DFT results

Q: What does PBEsol+DMFT give for TiPtAu intermetallic (I4mm)?
A: The Sommerfeld coefficient is 3.687 mJ/(mol K²).